Computed values

AlW [Imma, orthorhombic] by GGA-PBE -> conventional cell volume 123.8 Å³, number of formula units Z 4, volume per atom 15.47 Å³
TiRe2Mo [Fm-3m] by r²SCAN -> unit cell volume (16 atoms) 240.9 Å³
BaTeSe₆ [R-3, rhombohedral] by r²SCAN+rVV10 -> unit-cell volume (hexagonal axes, 24 atoms) 669.8 Å³
OsVSb [F-43m, cubic] by PET-OMat-S (machine-learned potential) -> unit cell volume 225.4 Å³, number of atoms in the cell 12
W₂B₃ [Cmcm, orthorhombic] by MACE-MPA-0 (machine-learned potential) -> unit-cell volume (Z = 4) 187.8 Å³
Mo₈V [I4/mmm, tetragonal] by GGA-PBEsol -> unit cell volume (Z = 2) 271.0 Å³
Ga₃Al₃InP₄Sb₃ [Cm, monoclinic] by r²SCAN -> cell volume 685.6 Å³, number of formula units Z 2
CSe₂ [Pnma, orthorhombic] by PET-OMat-S+D3(BJ) (machine-learned potential) -> unit cell volume 343.4 Å³, number of atoms in the cell 12, volume per atom 28.62 Å³
BaVO3 [Pm-3m] by GGA-PBEsol -> cell volume (5 atoms) 60.03 Å³
MoZr₂HfC₄ [R3m, rhombohedral] by MACE-MPA-0 (machine-learned potential) -> unit cell volume (hexagonal axes, 24 atoms) 295.0 Å³
Zr4AlN2 [Cmcm] by GGA-PBEsol -> cell volume 433.4 Å³, number of atoms in the cell 28
Si [C2/m, monoclinic] by DFT-LDA -> unit cell volume 325.0 Å³, number of atoms in the cell 16
Hf2Au3 [P4/nmm] by r²SCAN -> unit cell volume 187.2 Å³, number of formula units Z 2
Pb₃BaSe₃S [I4/mmm, tetragonal] by SevenNet-0 (machine-learned potential) -> unit cell volume (32 atoms) 1001 Å³
H₂GaCl₅ [P1, triclinic] by PBEsol+D3(BJ) -> unit cell volume (8 atoms) 170.3 Å³
Sn₂Ti₂Sc₂N [I4/mmm, tetragonal] by WC -> unit-cell volume 253.8 Å³, number of atoms in the cell 14
GaFeMn₄ [C2/m, monoclinic] by GGA-PBEsol (remark: doubtful) -> unit cell volume 135.9 Å³, number of atoms in the cell 12
In₃Fe₂Hf₃ [P-62m, hexagonal] by r²SCAN -> unit-cell volume (8 atoms) 151.8 Å³, volume per atom 18.98 Å³
ordered CdSe₀.₅Te₀.₅ [P3m1, trigonal] by PET-MAD-S 1.6 (machine-learned potential) -> unit cell volume (4 atoms) 128.2 Å³, volume per atom 32.04 Å³
YIn₅N₆ [P31m, trigonal] by SCAN -> unit cell volume (12 atoms) 191.5 Å³
Mg3Zn2Se5 [I-4m2] by GGA-PBEsol -> cell volume V (20 atoms) 491.3 Å³, volume per atom 24.57 Å³
Ni₃CoSiGe₃ [Pm, monoclinic] by GGA-PBEsol -> volume of the conventional unit cell 101.5 Å³, number of formula units Z 1
CaBi2SO3 [Cm] by GGA-PBEsol -> cell volume V (Z = 2) 287.7 Å³
C₇Si₅ [P3m1, trigonal] by PET-OMat-S (machine-learned potential) -> volume of the unit cell (12 atoms) 122.1 Å³